First-principles data

r2SCAN+rVV10 predicts that triclinic DyB₂O₄Cl in P1̄ (remark: 4f moments left out) has a magnetic moment of 0.00 μB per formula unit. r2SCAN+U gives orthorhombic magnesium iron chloride MgFeCl₄ in Fdd2 a magnetic moment of 0.00 μB per formula unit. r2SCAN+rVV10 predicts that triclinic cesium silver telluride CsAgTe in P1̄ has a magnetic moment of 0.00 μB per formula unit. GGA-PBE predicts that rhombohedral iron copper selenide Fe₅CuSe₆ in R3̄ (remark: another spin order may be lower) has a magnetic moment of 10.07 μB per formula unit. PBE0 gives monoclinic NaClF₆ in C2/m a magnetic moment of 0.00 μB per formula unit. r2SCAN+U predicts that tetragonal lithium nickel palladium fluoride LiNiPdF₆ in P4₂nm has a magnetic moment of 0.00 μB per formula unit. GGA-PBE gives cubic MnN₂O₆ in Pa3̄ (remark: other calculations of this phase find no net moment) a magnetic moment of 5.00 μB per formula unit. SCAN predicts that hexagonal Laves phase HfFe₂ has a magnetic moment of 3.67 μB per formula unit. revTPSS predicts that tetragonal Mg₄IrPd intermetallic in I422 has a magnetic moment of 0.00 μB per formula unit. TASK predicts that rhombohedral cesium rubidium gadolinium telluride CsRb₃Gd₄Te₈ in R3̄m (remark: another spin order may be lower) has a magnetic moment of 28.0 μB per formula unit. r²SCAN predicts that tetragonal YNi₂Zn₂ intermetallic in I4/mmm has a magnetic moment of 0.00 μB per formula unit. HSE predicts that cubic zinc cobalt iron oxide ZnCoFe₄O₈ in F4̄3m has a magnetic moment of 17.00 μB per formula unit. LAK predicts that orthorhombic copper iron tin sulfide Cu₂FeSnS₄ in Fmm2 has a magnetic moment of 0.00 μB per formula unit. rev-vdW-DF2 gives SnBiAsTe in R3m a magnetic moment of 0.00 μB per formula unit. HSE gives rhombohedral magnesium hafnium phosphide MgHfP₂ in R3̄m a magnetic moment of 0.00 μB per formula unit. HSE gives rhombohedral strontium tungsten oxide Sr₃W₂O₉ in R3̄c a magnetic moment of 0.00 μB per formula unit.